DFT results

DFT-r2SCAN run on GaNZr₃ (Cmcm) finished: defect-free London length λL calculated with r2SCAN, including the spin-orbit correction if any = 61 nm, coherence length ξ of the defect-free superconductor from r2SCAN, with any correction for spin-orbit interaction = 1089 nm, product λ⟨ω²⟩ of EPC constant and mean square phonon frequency in r2SCAN, with any SOC correction = 267 meV², r2SCAN logarithmically averaged phonon energy ħω_log, with the spin-orbit coupling correction if any = 20.6 meV, defect-free depairing current density jdp = 2.51 MA/cm²
DFT-r2SCAN run on Ga₃Zr₂ (Fdd2) finished: defect-free London length λL calculated with r2SCAN, including the spin-orbit correction if any = 69 nm, coherence length ξ of the defect-free superconductor from r2SCAN, with any correction for spin-orbit interaction = 3095 nm, product λ⟨ω²⟩ of EPC constant and mean square phonon frequency in r2SCAN, with any SOC correction = 130 meV², ωln = 16.6 meV